DFT results

orthorhombic Mn5CuAl6 (Cmmm, No. 65) | DFT (r2SCAN) | magnetisation: 0.20 T | spin polarisation at Fermi level: -15 %
monoclinic Cs2BaV3F12 (C2/m, No. 12) | r2SCAN+U | magnetisation: 0.27 T | spin polarisation at Fermi level: 100 %
Ba2NiAsN (P4/mmm) | DFT (r2SCAN) | magnetisation: 0.012 T | spin polarisation at Fermi level: 2 %
NiPdIO6 (P42nm) | DFT (r2SCAN) | magnetisation: 0.16 T | spin polarisation at Fermi level: -33 %
monoclinic RbMnAuCl6 (C2, No. 5) | r2SCAN+U+rVV10 | magnetisation: 0.22 T
cubic Rh2CoGa (Fm-3m, No. 225) | DFT (r2SCAN) | magnetisation: 0.66 T
monoclinic K3Cu2InF9 (C2/m, No. 12) | r2SCAN+U | magnetisation: 0.054 T | spin polarisation at Fermi level: -100 %
triclinic C9H14EuN3O10S3 (P-1, No. 2) | r2SCAN+rVV10 | magnetisation: 0.17 T
Li2MnVSe4 (P2/m) | DFT (r2SCAN) | magnetisation: 0.46 T | spin polarisation at Fermi level: 100 %
trigonal CsScVI6 (P312, No. 149) | r2SCAN+U+rVV10 | magnetisation: 0.086 T
monoclinic Na2Cr2VSe6 (C2/m, No. 12) | DFT (r2SCAN) | magnetisation: 0.34 T | spin polarisation at Fermi level: 83 %
triclinic Li2NpSnCl8 (P-1, No. 2) | r2SCAN+U | magnetisation: 0.10 T
tetragonal TaNi9As2 (P4/mmm, No. 123) | DFT (r2SCAN) | magnetisation: 0.16 T | spin polarisation at Fermi level: 11 %
monoclinic Li4Ni3Cr3Te2O16 (Cm, No. 8) | r2SCAN+U | magnetisation: 0.059 T | spin polarisation at Fermi level: -10 %
monoclinic K2LaPuS4 (P2/m, No. 10) | r2SCAN+rVV10 | magnetisation: 0.26 T
FeCo4Pt5 (Pmmm) | DFT (r2SCAN) | magnetisation: 1.16 T | spin polarisation at Fermi level: -55 %
rhombohedral V7Al (R-3m, No. 166) | DFT (r2SCAN) | magnetisation: 0.071 T | spin polarisation at Fermi level: -10 %
orthorhombic C5H9EuN2O8 (C222_1, No. 20) | r2SCAN+rVV10 | magnetisation: 0.26 T
trigonal MnScInF6 (P312, No. 149) | r2SCAN+U | magnetisation: 0.37 T
Eu3IrO7 (Cmcm) | DFT (r2SCAN) | magnetisation: 1.27 T | spin polarisation at Fermi level: 100 %
Sc9Te2 (Cmc21) | DFT (r2SCAN) | magnetisation: 0.005 T | spin polarisation at Fermi level: -1 %
rhombohedral BaCaPdAl (R3m, No. 160) | r2SCAN+rVV10 | magnetisation: 0.066 T | spin polarisation at Fermi level: 0.0 %
rhombohedral TiNbMn4 (R3m, No. 160) | DFT (r2SCAN) | magnetisation: 0.55 T | spin polarisation at Fermi level: -9 %
Sc6CuAs2 (P-62m) | DFT (r2SCAN) | magnetisation: 0.36 T | spin polarisation at Fermi level: 60 %